DFT results

PBEsol+DMFT run on LiCaCoH6, (110) film, ~9 Å thick, outermost H replaced by Cl finished: Sommerfeld constant = 5.967 mJ/(mol K²)
DFT (r2SCAN) run on AgCO2 (P21/c, monoclinic) finished: phonon entropy Sph(50 K) = 0.46 k_B per atom, phonon entropy Sph(100 K) = 1.13 k_B per atom, phonon entropy Sph(200 K) = 2.15 k_B per atom, phonon entropy Sph(298 K) = 2.90 k_B per atom, phonon entropy Sph(600 K) = 4.47 k_B per atom, phonon entropy Sph(1000 K) = 5.83 k_B per atom
PET-MAD, harmonic, at constant volume, on a structure that the potential relaxed and DFT didn't run on CaAg2HfO4 (Pbcn, orthorhombic) finished: harmonic heat capacity at 298 K by a learned potential = 163.2 J/(mol K)
DFT (r2SCAN) run on YCuGa3 (I-4m2, tetragonal) finished: energy above the convex hull = 11 meV atom⁻¹, cohesive energy = 3.84 eV/atom, electronic density of states at the Fermi level N(EF) = 0.19 per eV per atom, γ_bare = 2.30 mJ/(mol K²), mass per unit volume = 6.86 g/cc
DFT (r2SCAN) run on PaRh2Pt (P4/mmm, tetragonal) finished: energy above the convex hull = 0.0 meV atom⁻¹, cohesive energy = 6.77 eV/atom, electronic density of states at the Fermi level N(EF) = 0.80 per eV per atom, γ_bare = 7.52 mJ/(mol K²), mass per unit volume = 15.65 g/cc, energy of formation including the spin-orbit interaction = -1.062 eV/atom
PBEsol+DMFT run on TaRh, (001) film, about 11 Å thick ({0001} on the underlying hexagonal axes), with Ir for the outermost Rh (remark: doubtful: the cells may differ in a second way, such as a distortion that only some of them made, so their differences needn't come from the stated change) finished: Sommerfeld constant = 2.948 mJ/(mol K²)
DFT (r2SCAN) run on NiCu6Zn5 (Immm) finished: energy above the convex hull = 29 meV atom⁻¹, cohesive energy = 3.04 eV/atom, electronic density of states at the Fermi level N(EF) = 0.29 per eV per atom, γ_bare = 8.2 mJ/(mol K²), mass per unit volume = 8.73 g/cc
r2SCAN+rVV10 run on La5S7 (C2/m, monoclinic) finished: energy above the convex hull = 38 meV atom⁻¹, cohesive energy = 6.04 eV/atom, electronic density of states at the Fermi level N(EF) = 0.15 per eV per atom, γ_bare = 4.2 mJ/(mol K²), mass per unit volume = 4.75 g/cc [expt.: La5S7 (phase not stated): density = 4.87 g/cm³ (x-ray)]
PBEsol+DMFT run on V2AlB2 (Cmmm, orthorhombic) finished: Sommerfeld constant = 18.645 mJ/(mol K²)
DFT (r2SCAN) run on Y6Ag5Sb (Immm, orthorhombic) finished: energy above the convex hull = 51 meV atom⁻¹, cohesive energy = 3.92 eV/atom, electronic density of states at the Fermi level N(EF) = 0.70 per eV per atom, γ_bare = 19.8 mJ/(mol K²), mass per unit volume = 6.77 g/cc, energy of formation including the spin-orbit interaction = -0.453 eV/atom
DFT (r2SCAN) run on GaSbO4 (Cmmm, orthorhombic) finished: phonon entropy Sph(50 K) = 3.6 J/(mol K), phonon entropy Sph(100 K) = 18.6 J/(mol K), phonon entropy Sph(200 K) = 59.4 J/(mol K), phonon entropy Sph(298 K) = 97.2 J/(mol K), phonon entropy Sph(600 K) = 183.6 J/(mol K), phonon entropy Sph(1000 K) = 255.6 J/(mol K)
PBEsol+DMFT run on CoPtCuAl3 (Pmm2, orthorhombic) finished: Sommerfeld constant = 82.92 mJ/(mol K²)
r2SCAN+rVV10 run on AuTl5Sb2 (R-3m, rhombohedral) finished: energy above the convex hull = 34 meV atom⁻¹, cohesive energy = 2.67 eV/atom, electronic density of states at the Fermi level N(EF) = 0.39 per eV per atom, γ_bare = 7.28 mJ/(mol K²), mass per unit volume = 10.61 g/cc, energy of formation including the spin-orbit interaction = 0.007 eV/atom
DFT (r2SCAN) run on HoCr2Si2 (I4/mmm) finished: energy above the convex hull = 0.0 meV atom⁻¹, electronic density of states at the Fermi level N(EF) = 0.42 per eV per atom, γ_bare = 4.95 mJ/(mol K²), mass per unit volume = 6.46 g/cc, M_tot (excl. 4f) = 0.00 μB per formula unit
DFT (r2SCAN) run on Ag2Te (P212121, orthorhombic) finished: lowest zone-centre optic mode frequency (negative when imaginary) = 26.25 cm⁻¹, orientation-averaged linear thermal expansion coefficient αL(300 K) = 21.01 ppm/K, Grüneisen coefficient at a temperature of 300 K = 1.987, Cp(300 K) = 76.32 J/(mol K), entropy S at T = 298.15 K = 150.72 J/(mol K) [expt.: Ag2Te (P21/c): heat capacity = 88.7 J/(mol K) (298 K), standard entropy = 154.8 J/(mol K) (298 K)]
PBEsol+DMFT run on Ti3FeIrGa3 (P-6) finished: Sommerfeld constant = 14.608 mJ/(mol K²)
PBEsol+DMFT run on La6Co2Pd (P-31c, trigonal) finished: Sommerfeld constant = 16.911 mJ/(mol K²)
DFT (r2SCAN) run on V12IrSi3 (Pmmm, orthorhombic) finished: energy above the convex hull = 3 meV atom⁻¹, cohesive energy = 5.34 eV/atom, electronic density of states at the Fermi level N(EF) = 0.96 per eV per atom, γ_bare = 36.3 mJ/(mol K²), mass per unit volume = 7.11 g/cc, energy of formation including the spin-orbit interaction = -0.523 eV/atom
DFT (r2SCAN) run on Fr8Au5S (I-4) finished: energy above the convex hull = 17 meV atom⁻¹, electronic density of states at the Fermi level N(EF) = 0.64 per eV per atom, γ_bare = 21.0 mJ/(mol K²), mass per unit volume = 7.23 g/cc, energy of formation including the spin-orbit interaction = -0.425 eV/atom
PBEsol+DMFT run on CrCo3Te4 (P-43m, cubic) finished: Sommerfeld constant = 39.288 mJ/(mol K²)
DFT (r2SCAN) run on LuPb3 (Pm-3m) finished: energy above the convex hull = 42 meV atom⁻¹, cohesive energy = 3.42 eV/atom, electronic density of states at the Fermi level N(EF) = 0.62 per eV per atom, γ_bare = 5.88 mJ/(mol K²), mass per unit volume = 11.77 g/cc, energy of formation including the spin-orbit interaction = -0.247 eV/atom
PBEsol+DMFT run on CaNbO3 (Pnma, orthorhombic) finished: Sommerfeld constant = 7.230 mJ/(mol K²)
PBEsol+DMFT run on Zr2Nb4FeAs2 (Amm2, orthorhombic) finished: Sommerfeld constant = 10.503 mJ/(mol K²)
r2SCAN, harmonic, at constant volume run on PbGa4O7 (C2/c, monoclinic) finished: harmonic heat capacity CV at 298 K (r2SCAN) = 228 J/(mol K)
DFT (r2SCAN) run on Nb4V2C3S3 (C2/c, monoclinic) finished: energy above the convex hull = 89 meV atom⁻¹, cohesive energy = 6.47 eV/atom, electronic density of states at the Fermi level N(EF) = 0.39 per eV per atom, γ_bare = 11.2 mJ/(mol K²), mass per unit volume = 6.39 g/cc
DFT (r2SCAN) run on LaOTeSe2 (P4/nmm, tetragonal) finished: phonon entropy Sph(50 K) = 25.5 J/(mol K), phonon entropy Sph(100 K) = 71.0 J/(mol K), phonon entropy Sph(200 K) = 138.5 J/(mol K), phonon entropy Sph(298 K) = 183.5 J/(mol K), phonon entropy Sph(600 K) = 267.5 J/(mol K), phonon entropy Sph(1000 K) = 330.5 J/(mol K)
DFT (r2SCAN) run on BaHf2F11 (Ibam, orthorhombic) finished: energy above the convex hull = 106 meV atom⁻¹, cohesive energy = 5.49 eV/atom, electronic density of states at the Fermi level N(EF) = 0.83 per eV per atom, γ_bare = 27.6 mJ/(mol K²), mass per unit volume = 4.71 g/cc, energy of formation including the spin-orbit interaction = -3.746 eV/atom
DFT (r2SCAN) run on Y2Cr2Co15 (R-3m, rhombohedral) finished: energy above the convex hull = 72 meV atom⁻¹, cohesive energy = 4.53 eV/atom, electronic density of states at the Fermi level N(EF) = 0.83 per eV per atom, γ_bare = 37.2 mJ/(mol K²), mass per unit volume = 8.03 g/cc
DFT (r2SCAN) run on NbMn4Fe (F-43m, cubic) finished: energy above the convex hull = 161 meV atom⁻¹, cohesive energy = 3.88 eV/atom, electronic density of states at the Fermi level N(EF) = 0.69 per eV per atom, γ_bare = 9.72 mJ/(mol K²), mass per unit volume = 7.69 g/cc
r2SCAN+rVV10 run on Y5SiTe4 (I4/m, tetragonal) finished: energy above the convex hull = 17 meV atom⁻¹, cohesive energy = 5.16 eV/atom, electronic density of states at the Fermi level N(EF) = 0.48 per eV per atom, γ_bare = 11.2 mJ/(mol K²), mass per unit volume = 5.78 g/cc, energy of formation including the spin-orbit interaction = -1.498 eV/atom
DFT (r2SCAN) run on Ba3Zn4Ga4 (Immm, orthorhombic) finished: energy above the convex hull = 62 meV atom⁻¹, cohesive energy = 2.49 eV/atom, electronic density of states at the Fermi level N(EF) = 0.67 per eV per atom, γ_bare = 17.3 mJ/(mol K²), mass per unit volume = 5.64 g/cc
DFT (r2SCAN) run on MgPtAu4 (C2/c, monoclinic) finished: energy above the convex hull = 77 meV atom⁻¹, cohesive energy = 3.78 eV/atom, electronic density of states at the Fermi level N(EF) = 0.34 per eV per atom, γ_bare = 4.86 mJ/(mol K²), mass per unit volume = 16.46 g/cc, energy of formation including the spin-orbit interaction = -0.269 eV/atom